Calculated properties

When trigonal KRhO₂ (P3̄m1) is calculated with r²SCAN, the volume is 12.9 Å³/atom. We ran r2SCAN+SOC on electrons as charge carriers in orthorhombic LaSi₃N₅ (P2₁2₁2₁) and found that its highest power factor over relaxation time (300 K) is 6.8 ×10¹⁰ W/(m K² s), its highest power factor over relaxation time (600 K) is 7.7 ×10¹⁰ W/(m K² s) and its highest power factor over relaxation time (900 K) is 6.8 ×10¹⁰ W/(m K² s). We ran r2SCAN+U on rhombohedral Ba₄Mn₃TiO₁₂ (R3̄m) (T = 600 K) and found that its frequency below which heat is carried (50%) is 62 cm-1 and its frequency below which heat is carried (90%) is 289 cm-1. When hexagonal Mg₅Zn₂Al (P6₃/mmc) is calculated with r²SCAN, the states at the Fermi level is 0.29 per eV per atom. When trigonal HfZrCSb (P3̄m1) is calculated with r²SCAN, the reflectance (450 nm) is 44 %, the reflectance (550 nm) is 52 %, the reflectance (633 nm) is 59 % and the reflectance (650 nm) is 59 %. We ran r2SCAN+rVV10 on a film of ZrSi₂ (001) on LiNbO₃ (112̄0) (remark: this method failed a lab check: work of separation) and found that its work of separation is 1.47 J/m². When YBiHgO4 (C2/m) is calculated with r²SCAN, the mean electron mass is 1.50 m_e. When Gd2S3-type Sc₂O₃ is calculated with r2SCAN+D3(BJ)-ATM, the energy of formation is -3.77 eV/atom. Measurements on Sc2O3 (Ia-3) find a formation enthalpy of -1908.7 kJ/mol, or -3.9565 eV/atom (298 K). When the (100) surface of LaMgSb2 (Pbcm) is calculated with r2SCAN+rVV10, the surface energy is 0.90 J/m2. When hexagonal Sc₂Co₁₂P₇ (P6̄) is calculated with r2SCAN+rVV10, the density is 7.14 g/cm³, the energy above competing phases is 0 meV/atom, the cohesive energy is 5.18 eV/atom and the states at Fermi level is 0.34 per eV per atom. We ran r²SCAN on monoclinic Sr₈Pt₂In (C2/m) and found that its colour CIELAB (L*) is 77, its colour CIELAB (a*) is 0.00, its colour CIELAB (b*) is 9 and its colour CIELAB (C*) is 9. We ran r2SCAN+rVV10 on HZO glass (Hf:Zr = 82:18) (remark: a learned potential made the glass) and found that its Cahill-Pohl minimum thermal conductivity at 300 K is 0.95 W/(m K), its Cahill-Pohl minimum thermal conductivity at high temperature is 1.1 W/(m K), its longitudinal speed of sound is 4.99 km/s and its transverse speed of sound is 2.56 km/s. We ran r2SCAN+rVV10 on Al₁₈.₉Si₁₂.₃Hf₇.₃O₄₉.₂N₁₂.₃ glass (remark: a learned potential made the glass; this method failed its lab check; its conductivities tend to be low) and found that its Allen-Feldman thermal conductivity at 300 K is 0.973 W/(m K) and its thermal diffusivity at 300 K is 0.424 mm²/s. When Au7P10I (P-31m) (at 600 K) is calculated with r²SCAN, the lattice thermal conductivity (a) is 1.3 W/(m K), the lattice thermal conductivity (b) is 1.3 W/(m K) and the lattice thermal conductivity (c) is 2.0 W/(m K). We ran r²SCAN on orthorhombic ScTaC (Imma) and found that its density is 8.56 g/cm³, its energy above competing phases is 57 meV/atom, its cohesive energy is 7.12 eV/atom and its states at Fermi level is 0.25 per eV per atom. When Ca2CuWO6 (C2/m) is calculated with HSE06, the net moment is 0.10 μB/atom. We ran r2SCAN shifted to the HSE06 gap on La5B4N9 (Pbcm) and found that its calculated onset above band gap is 0.47 eV, its onset of direct absorption at 10 per μm is 3.36 eV, its direct absorption at 589 nm is 0.00 per μm and its efficiency of an ideal solar cell 0.5 μm thick by direct absorption is 9.0 %. We ran PET-OMat-S (machine-learned potential) on ZrPt2O6 (P-31m) and found that its lowest optical phonon at the zone centre (negative if imaginary) is 149.8 cm⁻¹, its mean lattice thermal conductivity at 300 K is 20.84 W/(m K), its lattice thermal conductivity across the c axis at 300 K is 24.02 W/(m K), its lattice thermal conductivity along the c axis at 300 K is 14.49 W/(m K) and its mean lattice thermal conductivity at 300 K with a single isotope of each element is 21.21 W/(m K). We ran r2SCAN+rVV10 on rhombohedral KDyS₂ (R3̄m) and found that its electron mass (in the ab plane) is 0.48 m_e and its electron mass (along c) is 0.71 m_e. We ran r2SCAN with HSE06 band edges on Cl on O's site in LaV3O9 (P21/m) (site 2e at 0.07 0.25 0.35) (remark: further charges may be stable) and found that its zero phonon line (hole capture at charge 0) is 2.74 eV, its relaxation energy (hole capture at charge 0) is 0.88 eV, its mean phonon energy (hole capture at charge 0) is 75 meV, its lower bound on the Huang Rhys factor (hole capture at charge 0) is 11.7, its classical barrier to nonradiative capture (hole capture at charge 0) is 0.97 eV and its emission peak if radiative (hole capture at charge 0) is 1.85 eV. We ran mBJ on tetragonal Ga₂S₃ (I4₁md) (uniaxially strained by +2% along [001]) and found that its calculated smallest direct gap is 3.736 eV. Measurements on unstrained Ga2S3 (Cc) find a band gap of 2.8 eV. When tetragonal Sr₂Pt₄Zn₃Sn (P4̄m2) is calculated with r²SCAN (remark: metallic, and in good metals electrons carry most of the heat), the bulk over shear modulus is 3.58, the longitudinal sound speed is 3.62 km/s, the transverse sound speed is 1.63 km/s, the mean sound speed is 1.84 km/s, the Debye temperature is 201 K and the minimum lattice thermal conductivity is 0.52 W/(m K). We ran r²SCAN on monoclinic Ca₂YOsO₆ (P2₁/c) and found that its hole mass (along b) is 2.2 m_e, its hole mass (at 3° from a) is 3.0 m_e and its hole mass (at 3° from the normal to the ab plane) is 19 m_e. We ran r²SCAN on monoclinic Y₃Ir₇Si₄ (C2/m) and found that its mean Bader basin volume (Y) is 13.1 Å³, its mean Bader basin volume (Ir) is 20.6 Å³ and its mean Bader basin volume (Si) is 10.8 Å³.